Calculated properties

crystal  functional  result
surface of Si(O)–NH–Si dimers terminated by F on Si(O) and H on Si  Quantum ESPRESSO (PBE, equivalent core)  O 1s chemical shift -1.04 eV; Si 2p core-level shift of the left atom 2.23 eV; Si(2p) core-electron binding energy shift at the right atom 0.91 eV
Si–Si(O)(O) dimer capped with F on the left and CH₃ on the right at a strain of +1%  Quantum ESPRESSO (PBE, equivalent core)  O 1s chemical shift -0.68 eV; Si 2p core-level shift of the left atom 1.13 eV; Si(2p) core-electron binding energy shift at the right atom 2.31 eV
HS–Si–Si(NH)–OCH3 dimers at −0.5% strain  r2SCAN ΔSCF with a full core hole  O 1s chemical shift -0.14 eV; Si 2p core-level shift of the left atom 0.55 eV